DFT results

Crystal & Space group & Method & Result & experiment \\
\hline
Ag3HfF7 & Cm & DFT-r2SCAN & refractive index n for polarisation along θ = 61° from z, φ = 0° from x 1.686; refractive index for light polarized along the b axis 1.710; refractive index for light polarized along the c axis 1.723 & - \\
SnO & Pmn21 & r2SCAN and r2SCAN+rVV10 & refractive index for polarisation parallel to the a-axis 2.728; refractive index for light polarized along the b axis 2.434; refractive index for light polarized along the c axis 2.371 & SnO (P4/nmm): refractive index = 2.78 (at 589 nm) \\